Q: What does r²SCAN give for LiNb3O8 (Cm, no. 8)?
A: The elastic constant (C46) is 0.9 GPa.

Task: estimate the r²SCAN result for Ga3Sc4 (R-3, no. 148).
Answer: elastic constant (C15) 17.8 GPa

Q: What does r2SCAN+rVV10 give for PdPS4 (P-1)?
A: The elastic constant (C11) is 16.0 GPa, the elastic constant (C12) is 12.8 GPa, the elastic constant (C13) is 11.3 GPa, the elastic constant (C22) is 31.1 GPa, the elastic constant (C23) is 15.2 GPa and the elastic constant (C33) is 22.2 GPa.

Task: estimate the r2SCAN+rVV10 result for C22H18Ag4N4O8 (P-1).
Answer: elastic constant (C11) 37.4 GPa, elastic constant (C12) 26.0 GPa, elastic constant (C13) 23.7 GPa, elastic constant (C22) 89.6 GPa, elastic constant (C23) 48.6 GPa and elastic constant (C33) 63.5 GPa